monoclinic calcium thallium iodide CaTl2I4 (space group C2/m), uniaxial strain ∥ [010]: -3.6%, transverse dimensions constant by PBEsol => lowest optical phonon at the zone centre (negative if imaginary) 24.12 cm⁻¹, mean electronic relative permittivity 5.186, long-wavelength refractive index (mean over directions) 2.277
monoclinic calcium bismuth technetium oxide CaBi2TcO6 (space group P21/c) by r²SCAN => energy above hull 49 meV/atom, cohesive energy 4.80 eV/atom, density 7.92 g/cm³, formation energy with spin-orbit coupling -1.720 eV/atom
tetragonal lead chromium fluoride PbCrF4 (space group I4/mcm) by r2SCAN+U => formation energy -2.6 eV/atom
LaCu2Zn (space group Pnma) by r²SCAN => permittivity at 633 nm (ε1) -4.5, permittivity at 633 nm (ε2) 22
monoclinic TiHf2S2Se4 (space group C2) by HSE06 => mean electron effective mass 0.55 m_e
orthorhombic titanium indium carbide Ti4InC (space group Cmcm) by r²SCAN => states at the Fermi level 0.65 per eV per atom
1T-HfS2, point defect Sc_Hf by HSE06 => transition level above valence band (0/-1) 0.03 eV, transition level below conduction band (0/-1) 1.85 eV
TlCuScBr6 (space group C2) by HSE06 => sizes of the largest moments within atomic spheres (Cu) 0.59 μB